Computed values

[DFT-LDA] InSb₃STe₅ [Pm], on the lattice of BiSb3STe5 (remark: doubtful: the gap is so narrow that the bands may be crossed or inverted): calculated Eg (direct) = 0.445 eV
[r2SCAN meta-GGA] Ca₂AuN [R3̄m]: band gap pressure coefficient = -38.0 meV/GPa, calculated ∂Eg/∂(ln V) = 2.32 eV, calculated V(∂Eg^dir/∂V) = 2.32 eV, bulk modulus B = 61.1 GPa
[EAM (force field)] CuNiAl [P3m1]: elastic constant C44 = 29.78 GPa, Hill-averaged Poisson ratio = 0.322, longitudinal sound velocity vl (polycrystalline) = 4.212 km s⁻¹, aggregate shear-wave velocity VS = 2.156 km s⁻¹, ΘD (elastic) = 305.5 K
[r2SCAN+U] KWF₆ [Immm]: site-projected magnetic moment of W = 0.45 μ_B